Simulation summary

crystal  symmetry  method  volume of the conventional unit cell (20 atoms) [Å³]  volume per atom [Å³]
TaHfSr$_{2}$O$_{6}$  No. 124  PBE  272.9  13.65